PBE0 predicts that the Al-Si pair (Al$_{\mathrm{Hf}}$–Si$_{\mathrm{Hf}}$) in m-HfO$_2$ (remark: the host may rearrange around Al_Hf–Si_Hf(+1); the host may rearrange around Al_Hf–Si_Hf(+2)) has a double donor level (+/2+) above E$_v$ of 0.68 eV.